## ordered Zr0.75Ti0.25 (space group #44)
r²SCAN results
minimum zirconium–titanium bond distance d_min: 3.07 angstrom

## RuRh5 (space group P4/mmm)
r²SCAN results
minimum ruthenium–rhodium bond distance d_min: 2.66 angstrom
Rh–Rh nearest-neighbor distance: 2.68 angstrom

## Sr3Rh4Pb13 (space group Pm-3n)
r²SCAN results
minimum rhodium–lead bond distance d_min: 2.77 angstrom
Pb–Pb nearest-neighbor distance: 3.18 angstrom
minimum strontium–lead bond distance d_min: 3.55 angstrom

## C17H16N2O4S (space group #2)
r²SCAN+rVV10 results
minimum hydrogen–nitrogen bond distance d_min: 1.02 angstrom
minimum carbon–hydrogen bond distance d_min: 1.08 angstrom
minimum carbon–oxygen bond distance d_min: 1.22 angstrom
minimum carbon–nitrogen bond distance d_min: 1.30 angstrom
C–C nearest-neighbor distance: 1.38 angstrom
minimum carbon–sulfur bond distance d_min: 1.71 angstrom

## FrPtTl (space group #12)
r²SCAN results
Pt–Pt nearest-neighbor distance: 2.61 angstrom
minimum platinum–thallium bond distance d_min: 2.81 angstrom
minimum francium–platinum bond distance d_min: 3.58 angstrom

## CsCdUTe3 (space group #63)
r²SCAN+rVV10 results
minimum cadmium–tellurium bond distance d_min: 2.80 angstrom
minimum uranium–tellurium bond distance d_min: 3.20 angstrom
minimum cesium–tellurium bond distance d_min: 3.81 angstrom

## Cs2Ru(NO)Cl5·2H2O (space group #14)
r²SCAN results
minimum oxygen–hydrogen bond distance d_min: 0.97 angstrom
minimum oxygen–nitrogen bond distance d_min: 1.14 angstrom
minimum ruthenium–nitrogen bond distance d_min: 1.71 angstrom
minimum hydrogen–chlorine bond distance d_min: 2.07 angstrom
minimum ruthenium–chlorine bond distance d_min: 2.38 angstrom
minimum cesium–oxygen bond distance d_min: 3.05 angstrom

## Ba2CaPd3O6 (space group #69)
r²SCAN results
minimum palladium–oxygen bond distance d_min: 2.03 angstrom
minimum calcium–oxygen bond distance d_min: 2.37 angstrom
minimum barium–oxygen bond distance d_min: 2.76 angstrom

## Ca3Mg4Rh4 (space group Immm)
r²SCAN results
Rh–Rh nearest-neighbor distance: 2.54 angstrom
minimum magnesium–rhodium bond distance d_min: 2.64 angstrom
minimum calcium–rhodium bond distance d_min: 3.02 angstrom

## SbP3Se9 (space group #9)
r²SCAN+rVV10 results
minimum phosphorus–selenium bond distance d_min: 2.12 angstrom
Se–Se nearest-neighbor distance: 2.38 angstrom
minimum antimony–selenium bond distance d_min: 2.65 angstrom

## MoCr2PtN (space group #123)
r²SCAN results
minimum chromium–nitrogen bond distance d_min: 1.97 angstrom
minimum molybdenum–nitrogen bond distance d_min: 2.03 angstrom
minimum molybdenum–platinum bond distance d_min: 2.79 angstrom

## CaCu2F8 (space group #97)
r²SCAN results
minimum copper–fluorine bond distance d_min: 1.75 angstrom
minimum calcium–fluorine bond distance d_min: 2.35 angstrom